{"compound": "LaPt12B6", "space_group": "R-3m", "method": "r²SCAN", "lowest optical phonon frequency at Γ (imaginary shown as negative) [1/cm]": -49.11}
{"compound": "InSiTe3", "space_group": "P-31m", "system": "biaxially strained by +2.4% in the (0001) plane, cell otherwise fixed", "method": "HSE06+D3", "lowest optical phonon frequency at Γ (imaginary shown as negative) [1/cm]": 32.07}